{"formula": "CaBi2F12", "sg": "P-1", "case": "electrons", "xc": "HSE06+SOC", "Seebeck coefficient at 300 K (doping 1e+18 per cm³) [μV/K]": -508, "Seebeck coefficient at 300 K (doping 1e+19 per cm³) [μV/K]": -312, "Seebeck coefficient at 300 K (doping 1e+20 per cm³) [μV/K]": -136, "Seebeck coefficient at 300 K (doping 1e+21 per cm³) [μV/K]": -28}
{"formula": "BaCaGa4O8", "sg": "P-31m", "xc": "r2SCAN", "shear modulus [GPa]": 49.0, "Young's modulus [GPa]": 128, "Poisson ratio": 0.31, "density [g/cm³]": 5.07, "hydrostatic bulk modulus [GPa]": 108, "universal anisotropy index": 0.18}
{"formula": "CdGa4Sb4Se", "sg": "R3m", "case": "Sb_Se, in the growth that favours it most", "xc": "r2SCAN+rVV10 with HSE06 band edges", "formation energy with Fermi level at valence band top (charge 0) [eV]": 0.66, "formation energy with Fermi level at valence band top (charge -1) [eV]": 0.68}
{"formula": "ScY2Ga2N5", "sg": "R3m", "xc": "PBEsol", "lowest optical phonon at the zone centre (negative if imaginary) [cm⁻¹]": 12.88, "mean electronic relative permittivity": 7.187, "long-wavelength refractive index (mean over directions)": 2.681}
{"formula": "LiPuVF6", "sg": "P-31c", "xc": "r2SCAN+U shifted to the HSE06 gap", "refractive index at long wavelengths": 1.61, "electronic permittivity": 2.59, "refractive index at 589 nm": 1.70, "birefringence at long wavelengths": 0.067, "birefringence at 589 nm": 0.137, "onset of direct absorption at 1 per μm [eV]": 2.69}
{"formula": "Ba3Bi(BO3)3", "sg": "R-3", "xc": "r2SCAN", "gap slope with pressure [meV/GPa]": 1.9, "calculated gap slope with log volume [eV]": -0.14, "calculated least direct gap slope with log volume [eV]": -0.22, "hydrostatic bulk modulus [GPa]": 73.0}
{"formula": "MgAuPtAl", "sg": "F-43m", "case": "on the lattice of MgRhPtAl", "xc": "PBEsol", "calculated band gap [eV]": 0.0}
{"formula": "BaBi(PO4)2", "sg": "P-3", "xc": "r2SCAN shifted to the HSE06 gap", "refractive index at long wavelengths": 2.09, "electronic permittivity": 4.36, "refractive index at 589 nm": 2.68}
{"formula": "Sr2SnS3", "sg": "Immm", "xc": "r2SCAN+SOC", "undoped conductivity over relaxation time (a, 900 K) [×10¹⁸ per Ω m s]": 7.1e-05, "undoped conductivity over relaxation time (b, 900 K) [×10¹⁸ per Ω m s]": 0.0031, "undoped conductivity over relaxation time (c, 900 K) [×10¹⁸ per Ω m s]": 2.3e-05}
{"formula": "Mg30NiMnO32", "sg": "P4/mmm", "xc": "r2SCAN+U", "effective density of valence states at 300 K [per cm³]": 4.6e+20, "distance to the next valence band of its spin [eV]": 0.00, "distance to the valence top of the other spin [eV]": 1.37}
{"formula": "CdSnAsSb(010) surface", "sg": "Cc", "case": "17.9 Å film", "xc": "PBEsol+D3(BJ)", "surface ionization energy [eV]": 4.7}
{"formula": "Sr3Si2B6O16", "sg": "P-1", "case": "at 600 K", "xc": "r2SCAN", "median free path (heat carriers) [nm]": 12, "median speed (heat carriers) [km/s]": 3.3, "median lifetime (heat carriers) [ps]": 3.6}
{"formula": "Ra3Co(CN)3", "sg": "P63/m", "xc": "r2SCAN", "mean Bader charge (Ra) [e]": 1.48, "mean Bader charge (Co) [e]": 0.05, "mean Bader charge (C) [e]": 0.20, "mean Bader charge (N) [e]": -1.70}
{"formula": "ZrTiCuZn", "sg": "Pma2", "xc": "r2SCAN", "mean Bader basin volume (Zr) [Å³]": 16.4, "mean Bader basin volume (Ti) [Å³]": 11.6, "mean Bader basin volume (Cu) [Å³]": 18.2, "mean Bader basin volume (Zn) [Å³]": 19.1}
{"formula": "FrLiPbO3", "sg": "P21/m", "xc": "r2SCAN", "field gradient Vzz (Fr) [×10²¹ V/m²]": -25.3, "field gradient's asymmetry (Fr)": 0.09, "field gradient Vzz (Li) [×10²¹ V/m²]": -0.114, "field gradient's asymmetry (Li)": 0.92, "quadrupole coupling size (Li) [MHz]": 0.111, "highest NQR line (Li) [MHz]": 0.063}
{"formula": "In contact on Si (001)", "xc": "r2SCAN", "interface energy [J/m²]": 0.665}
{"formula": "Sn0.56Al0.39In0.05O1.78 glass", "xc": "r2SCAN+rVV10", "remark": "a learned potential made the glass; this method failed its lab check; its conductivities tend to be low", "Allen-Feldman thermal conductivity (600 K) [W/(m K)]": 1.03}
{"formula": "La2Ni3RuSi4", "sg": "P-4m2", "xc": "r2SCAN", "remark": "metallic, and in good metals electrons carry most of the heat", "bulk over shear modulus": 1.70, "longitudinal sound speed [km/s]": 5.94, "transverse sound speed [km/s]": 3.41, "mean sound speed [km/s]": 3.78, "Debye temperature [K]": 444, "minimum lattice thermal conductivity [W/(m K)]": 1.1}
{"formula": "ZrSi2 (021) grown on TlBiS2 (0001)", "xc": "r2SCAN+rVV10", "shortest distance across [Å]": 2.88, "interface dipole [eV]": 0.88}
{"formula": "Ca3Fe4P4", "sg": "I-43m", "xc": "r2SCAN", "bulk over shear modulus": 1.39, "longitudinal sound speed [km/s]": 5.79, "transverse sound speed [km/s]": 3.51, "mean sound speed [km/s]": 3.88, "Debye temperature [K]": 453, "minimum lattice thermal conductivity [W/(m K)]": 1.1}
{"formula": "C13H8O3S", "sg": "C2/c", "xc": "r2SCAN+SOC", "valence spin splitting [meV]": 0.00, "valence spin splitting coefficient α [eV Å]": 0.00, "conduction spin splitting [meV]": 0.00, "conduction spin splitting coefficient α [eV Å]": 0.00}
{"formula": "IrPTe", "sg": "Pbca", "xc": "r2SCAN", "mean Bader charge (Ir) [e]": -0.22, "mean Bader charge (P) [e]": 0.00, "mean Bader charge (Te) [e]": 0.21}
{"formula": "Cu2ZnSnS4", "sg": "I-4", "case": "+3.6% biaxial strain in the (001) plane", "xc": "vdW-DF3-opt1", "energy relative to the unstrained cell [meV/atom]": 12.06, "mean in-plane stress, positive in tension [GPa]": 2.690}
{"formula": "C8H6Cl2LiN2O5", "sg": "P-1", "xc": "r2SCAN+rVV10", "electrons per atom (filled shells, C 2p)": 2.3, "band centre from the valence band top (filled shells, C 2p) [eV]": -5.95, "electrons per atom (filled shells, O 2p)": 4.9, "band centre from the valence band top (filled shells, O 2p) [eV]": -4.32, "electrons per atom (filled shells, N 2p)": 3.5, "band centre from the valence band top (filled shells, N 2p) [eV]": -4.02}